Simulation summary

We ran r²SCAN on Y8GeSe3S4 in R-3m and found that its energy above hull is 9 meV/atom, its cohesive energy is 5.58 eV/atom, its states at Fermi level is 0.38 per eV per atom, its unenhanced Sommerfeld coefficient is 14.6 mJ/(mol K²) and its density is 5.24 g/cm³.

We ran r²SCAN on monoclinic Cu₂CdGeSe₂S₂ in C2, No. 5 and found that its isochoric heat capacity (50 K) is 67.2 J/(mol K), its isochoric heat capacity (100 K) is 124.8 J/(mol K), its isochoric heat capacity (200 K) is 172.0 J/(mol K), its isochoric heat capacity (298 K) is 185.6 J/(mol K), its isochoric heat capacity (600 K) is 196.0 J/(mol K) and its isochoric heat capacity (1000 K) is 198.4 J/(mol K).

When Ruddlesden–Popper Ba₃Zr₂O₇ is calculated with r²SCAN, the isochoric heat capacity (50 K) is 66 J/(mol K), the isochoric heat capacity (100 K) is 140 J/(mol K), the isochoric heat capacity (200 K) is 220 J/(mol K), the isochoric heat capacity (298 K) is 254 J/(mol K), the isochoric heat capacity (600 K) is 286 J/(mol K) and the isochoric heat capacity (1000 K) is 294 J/(mol K).

When TmFe2B2 in I4/mmm is calculated with r²SCAN, the energy above hull is 39 meV/atom, the states at Fermi level is 0.30 per eV per atom, the unenhanced Sommerfeld coefficient is 3.55 mJ/(mol K²), the density is 8.97 g/cm³ and the net moment without 4f moments is 3.26 μB per formula unit.

We ran r²SCAN on rhombohedral Na₃Mn₃CrSe₈ (sodium manganese chromium selenide) in R3̄m, No. 166 and found that its energy above hull is 9 meV/atom, its cohesive energy is 3.40 eV/atom, its states at Fermi level is 0.32 per eV per atom, its unenhanced Sommerfeld coefficient is 11.1 mJ/(mol K²) and its density is 4.58 g/cm³.

When monoclinic Sr₂Ir₃O₈ (strontium iridium oxide) in C2/m, No. 12 (element: Sr) is calculated with harmonic phonons in HSE06 (with PBEsol+U's Born charges), the ratio of the lowest phonon gap's upper edge to its lower (1 if there is no gap) by HSE06 is 1.07, the zero-point energy by HSE06 is 67.7 meV per atom, the vibrational entropy at 298 K by HSE06 is 257 J/(mol K), the harmonic heat capacity at 298 K by HSE06 is 244 J/(mol K), the mean frequency of Sr's vibrations by HSE06 is 142 cm⁻¹ and the mean force constant of Sr by HSE06 is 118 N/m.

We ran r²SCAN on Hf6Rh5Zn in Immm and found that its energy above hull is 75 meV/atom, its cohesive energy is 6.33 eV/atom, its states at Fermi level is 0.74 per eV per atom, its unenhanced Sommerfeld coefficient is 21.0 mJ/(mol K²), its density is 13.13 g/cm³ and its formation energy with spin-orbit coupling is -0.762 eV/atom.

When tetragonal zirconium oxysulfide (ZrOS) is calculated with r²SCAN, the isochoric heat capacity (50 K) is 6.0 J/(mol K), the isochoric heat capacity (100 K) is 24.0 J/(mol K), the isochoric heat capacity (200 K) is 49.5 J/(mol K), the isochoric heat capacity (298 K) is 60.9 J/(mol K), the isochoric heat capacity (600 K) is 70.8 J/(mol K) and the isochoric heat capacity (1000 K) is 73.2 J/(mol K).

We ran PBEsol+DMFT on monoclinic Sc₅Nb₂O₁₂ (scandium niobium oxide) in C2/m, No. 12 (-1.5% biaxial strain in the (100) plane, other dimensions held) and found that its electronic heat capacity coefficient γ is 2.85 mJ/(mol K²).

When hexagonal Na₃Ca₃AlSb₄ (sodium calcium aluminum antimonide) in P6₃mc, No. 186 is calculated with r²SCAN+rVV10, the isochoric heat capacity (50 K) is 110 J/(mol K), the isochoric heat capacity (100 K) is 197 J/(mol K), the isochoric heat capacity (200 K) is 249 J/(mol K), the isochoric heat capacity (298 K) is 262 J/(mol K), the isochoric heat capacity (600 K) is 272 J/(mol K) and the isochoric heat capacity (1000 K) is 273 J/(mol K).

We ran GGA-PBEsol on cubic intermetallic Sc₂RuIr in Fm3̄m, No. 225 and found that its lowest optical phonon at the zone centre (negative if imaginary) is 157.4 cm⁻¹, its mean linear thermal expansion coefficient at 300 K is 8.019 10⁻⁶/K, its mean Grüneisen parameter at 300 K is 1.708, its heat capacity at constant pressure at 300 K is 95.08 J/(mol K) and its entropy at 298.15 K is 122.72 J/(mol K).

When Nb2GaC MAX phase in P63/mmc (+0.8% uniaxial strain along [11-20]) is calculated with PBEsol+DMFT, the electronic heat capacity coefficient γ is 4.568 mJ/(mol K²).

We ran r²SCAN on TmRe2 in P63/mmc (remark: 4f levels left out) and found that its energy above hull is 0.0 meV/atom, its states at Fermi level is 0.69 per eV per atom, its unenhanced Sommerfeld coefficient is 4.89 mJ/(mol K²), its density is 16.56 g/cm³ and its formation energy with spin-orbit coupling is -0.352 eV/atom.

We ran r²SCAN on tetragonal Sc₄O₅ (scandium oxide) in I4/m, No. 87 and found that its energy above hull is 89 meV/atom, its cohesive energy is 6.85 eV/atom, its states at Fermi level is 0.33 per eV per atom, its unenhanced Sommerfeld coefficient is 6.93 mJ/(mol K²) and its density is 4.13 g/cm³.

We ran r²SCAN+rVV10 on melt-quenched amorphous B-H-N (30 at.% H and 7 at.% N, balance B, 1.746 g/cc) (remark: a learned potential made the glass) and found that its vibrational entropy at 300 K is 0.748 k_B per atom and its zero-point energy is 172 meV/atom.

When Y2NiGa in P4/mmm is calculated with PBEsol+DMFT, the electronic heat capacity coefficient γ is 6.528 mJ/(mol K²).